Computed values

Calculations on HfN (R-3m, #166) with r2SCAN, quasi-harmonic to first order, at constant pressure, with the electrons' part, if any yield a C_p(300 K) from r2SCAN of 40.2 J/(mol K). In experiments on HfN (Fm-3m), the heat capacity is 40.4 J/(mol K).
With r2SCAN, we obtain for Nb13Au3 (Pmmm, #47) a hull distance of 0.0 meV per atom, an E_coh of 5.98 eV/atom, a D(E_F) of 1.03 per eV per atom, an unenhanced Sommerfeld coefficient γ of 38.7 mJ/(mol K²), a volumetric mass density of 10.42 g/cm^3 and a formation energy with SOC of -0.136 eV/atom.
Calculations on MnPt4Cu4 (I4/mmm) with r2SCAN yield a hull distance of 62 meV per atom, an E_coh of 4.87 eV/atom, a D(E_F) of 0.51 per eV per atom, an unenhanced Sommerfeld coefficient γ of 10.80 mJ/(mol K²), a volumetric mass density of 14.84 g/cm^3 and a formation energy with SOC of -0.237 eV/atom.
With PBEsol+DMFT, we obtain for ZrTa2Ti3 (P4/mmm) a Sommerfeld coefficient of 26.118 mJ/(mol K²).
Calculations on HfZr2PdNi3Sb4 (Pm, #6) (-1.6% (001) biaxial strain) with PBEsol+DMFT yield a Sommerfeld coefficient of 12.95 mJ/(mol K²).
With r2SCAN, we obtain for Zr5Ru (P4/mmm) a hull distance of 45 meV per atom, an E_coh of 5.99 eV/atom, a D(E_F) of 0.94 per eV per atom, an unenhanced Sommerfeld coefficient γ of 13.38 mJ/(mol K²) and a volumetric mass density of 7.26 g/cm^3.
Calculations on KSbSeS (P-1, #2) with r2SCAN+rVV10 yield a lattice vibrational entropy at 50 K of 28.4 J/(mol K), a lattice vibrational entropy at 100 K of 68.0 J/(mol K), a lattice vibrational entropy at 200 K of 124.8 J/(mol K), a lattice vibrational entropy at 298 K of 162.0 J/(mol K), a lattice vibrational entropy at 600 K of 230.0 J/(mol K) and a lattice vibrational entropy at 1000 K of 280.4 J/(mol K).
With r2SCAN+rVV10, we obtain for Ba3Te2Br (C2/m) a hull distance of 6 meV per atom, an E_coh of 4.25 eV/atom, a D(E_F) of 0.35 per eV per atom, an unenhanced Sommerfeld coefficient γ of 4.92 mJ/(mol K²), a volumetric mass density of 5.11 g/cm^3 and a formation energy with SOC of -2.048 eV/atom.
With PBEsol+DMFT, we obtain for NbWPd8 (P4/m, #83) a Sommerfeld coefficient of 14.85 mJ/(mol K²).
Calculations on Li5Zn2Ni3In5O15 (Cmcm, #63) with harmonic phonons (r2SCAN, with PBEsol+U's Born charges) yield a lattice vibrational entropy (r2SCAN, T = 298 K) of 630 J/(mol K), a harmonic heat capacity at 298 K by r2SCAN of 612 J/(mol K), a r2SCAN maximum zone-center phonon frequency without the nonanalytic correction of 608 cm-1, a r2SCAN most negative phonon frequency (0 if no imaginary modes) of 0 cm-1, a lowest zone-center optical phonon frequency from r2SCAN (imaginary modes shown as negative) of 33 cm-1 and a mean vibrational frequency from the r²SCAN functional of 308 cm-1.
Calculations on BiCrIrO6 (P4_2nm, #102) with r2SCAN+U yield a hull distance of 101 meV per atom, a D(E_F) of 0.08 per eV per atom, an unenhanced Sommerfeld coefficient γ of 1.80 mJ/(mol K²), a volumetric mass density of 8.77 g/cm^3 and a formation energy with SOC of -1.355 eV/atom.
Calculations on YCo3Al2 (P6/mmm) with r2SCAN yield a hull distance of 89 meV per atom, an E_coh of 4.56 eV/atom, a D(E_F) of 0.67 per eV per atom, an unenhanced Sommerfeld coefficient γ of 9.54 mJ/(mol K²) and a volumetric mass density of 6.00 g/cm^3.
With r2SCAN, we obtain for iron-niobium-tantalum-silicon metallic glass (56 at.% Fe, 16 at.% Nb, 12 at.% Ta and 16 at.% Si) (remark: a learned potential made the glass) a phonon entropy S_ph (T = 300 K) of 3.56 k_B per atom and a zero-point energy (ZPE) of 37.8 meV per atom.
Calculations on PrPtGa (Pnma, #62) with r2SCAN (remark: 4f levels left out) yield a hull distance of 0.0 meV per atom, a D(E_F) of 0.54 per eV per atom, an unenhanced Sommerfeld coefficient γ of 3.84 mJ/(mol K²), a volumetric mass density of 10.64 g/cm^3 and a formation energy with SOC of -1.087 eV/atom.
Calculations on AgZnSn (C2/m, #12) with r2SCAN yield a hull distance of 127 meV per atom, an E_coh of 2.44 eV/atom, a D(E_F) of 0.29 per eV per atom, an unenhanced Sommerfeld coefficient γ of 2.01 mJ/(mol K²), a volumetric mass density of 8.04 g/cm^3 and a formation energy with SOC of 0.096 eV/atom.
Calculations on K2MgSn2S6 (C2/m) with r2SCAN+rVV10 yield a lattice vibrational entropy at 50 K of 32 J/(mol K), a lattice vibrational entropy at 100 K of 104 J/(mol K), a lattice vibrational entropy at 200 K of 239 J/(mol K), a lattice vibrational entropy at 298 K of 336 J/(mol K), a lattice vibrational entropy at 600 K of 518 J/(mol K) and a lattice vibrational entropy at 1000 K of 657 J/(mol K).
Calculations on FeVSbO6 (P4_2nm, #102) with a learned potential, harmonic, at constant volume, without any electrons' part, on a structure that the potential relaxed and DFT didn't yield a lattice specific heat C_v at 298 K (harmonic phonons, ML potential) of 162.0 J/(mol K).
Calculations on Ti2VO4 (Fdd2) with r2SCAN+U yield a molar heat capacity at constant volume at 50 K of 9.1 J/(mol K), a molar heat capacity at constant volume at 100 K of 42.0 J/(mol K), a molar heat capacity at constant volume at 200 K of 102.2 J/(mol K), a molar heat capacity at constant volume at 298 K of 133.7 J/(mol K), a molar heat capacity at constant volume at 600 K of 162.4 J/(mol K) and a molar heat capacity at constant volume at 1000 K of 170.1 J/(mol K).
With r2SCAN, we obtain for LaNiIr (Imma, #74) a hull distance of 5 meV per atom, an E_coh of 5.80 eV/atom, a D(E_F) of 0.67 per eV per atom, an unenhanced Sommerfeld coefficient γ of 4.74 mJ/(mol K²), a volumetric mass density of 12.26 g/cm^3 and a formation energy with SOC of -0.562 eV/atom.
With r2SCAN, we obtain for Ti5Mn4Ru (P4/mmm) a hull distance of 2 meV per atom, an E_coh of 4.53 eV/atom, a D(E_F) of 0.76 per eV per atom, an unenhanced Sommerfeld coefficient γ of 17.9 mJ/(mol K²) and a volumetric mass density of 6.68 g/cm^3.
With r2SCAN, we obtain for LaAgGa3 (I4mm, #107) a hull distance of 33 meV per atom, an E_coh of 3.60 eV/atom, a D(E_F) of 0.31 per eV per atom, an unenhanced Sommerfeld coefficient γ of 3.70 mJ/(mol K²) and a volumetric mass density of 7.32 g/cm^3.
With r2SCAN, we obtain for Zr5InPb3 (P6_3/mcm, #193) a hull distance of 0.0 meV per atom, an E_coh of 4.78 eV/atom, a D(E_F) of 0.58 per eV per atom, an unenhanced Sommerfeld coefficient γ of 12.33 mJ/(mol K²), a volumetric mass density of 9.59 g/cm^3 and a formation energy with SOC of -0.421 eV/atom.
With PBEsol+DMFT, we obtain for Fe3In4 (C2/m) (at 12 GPa) a Sommerfeld coefficient of 91.35 mJ/(mol K²).
Calculations on Nb2Ga3Al3 (P-4m2, #115) with r2SCAN yield a hull distance of 37 meV per atom, an E_coh of 4.42 eV/atom, a D(E_F) of 0.15 per eV per atom, an unenhanced Sommerfeld coefficient γ of 2.72 mJ/(mol K²) and a volumetric mass density of 6.34 g/cm^3.
With r2SCAN+U, we obtain for BaNd2NiO5 (Immm, #71) a molar heat capacity at constant volume at 50 K of 45.0 J/(mol K), a molar heat capacity at constant volume at 100 K of 99.9 J/(mol K), a molar heat capacity at constant volume at 200 K of 163.8 J/(mol K), a molar heat capacity at constant volume at 298 K of 190.8 J/(mol K), a molar heat capacity at constant volume at 600 K of 215.1 J/(mol K) and a molar heat capacity at constant volume at 1000 K of 220.5 J/(mol K).
Calculations on Mo12Sn3Pb (Fm-3, #202) with PBEsol+DMFT yield a Sommerfeld coefficient of 21.78 mJ/(mol K²).
Calculations on Sr2RhPt3Sn4 (P-4m2, #115) with r2SCAN yield a hull distance of 14 meV per atom, an E_coh of 4.73 eV/atom, a D(E_F) of 0.55 per eV per atom, an unenhanced Sommerfeld coefficient γ of 12.9 mJ/(mol K²), a volumetric mass density of 9.73 g/cm^3 and a formation energy with SOC of -0.795 eV/atom.
With r2SCAN, we obtain for ScWIr6 (P4/mmm, #123) a hull distance of 0.0 meV per atom, an E_coh of 7.43 eV/atom, a D(E_F) of 0.45 per eV per atom, an unenhanced Sommerfeld coefficient γ of 8.48 mJ/(mol K²), a volumetric mass density of 19.5 g/cm^3 and a formation energy with SOC of -0.572 eV/atom.
Calculations on Ti3TaIn2N2 (P3m1) with PBEsol+DMFT at 600 K with a fixed double counting yield a minimum of the magnetic-ion character at the VBM and at the CBM (DMFT, 0 if gapless or if the gap is set by a wide band) of 0.00 % and an electronic heat capacity coefficient by DMFT of 12.24 mJ/(mol K²).
Calculations on 1T-TiTe2 (P-3m1, #164) (+4.5% shear deformation between [1-100] and [0001]) with PBEsol+DMFT yield a Sommerfeld coefficient of 3.819 mJ/(mol K²).
With r2SCAN, we obtain for Ti3TaSn2 (Cmmm) a hull distance of 22 meV per atom, an E_coh of 5.07 eV/atom, a D(E_F) of 0.60 per eV per atom, an unenhanced Sommerfeld coefficient γ of 8.46 mJ/(mol K²), a volumetric mass density of 8.50 g/cm^3 and a formation energy with SOC of -0.310 eV/atom.
Calculations on NiRuTe4 (P2_1/c, #14) with r2SCAN yield a hull distance of 49 meV per atom, an E_coh of 3.60 eV/atom, a D(E_F) of 0.09 per eV per atom, an unenhanced Sommerfeld coefficient γ of 1.26 mJ/(mol K²), a volumetric mass density of 8.16 g/cm^3 and a formation energy with SOC of -0.253 eV/atom.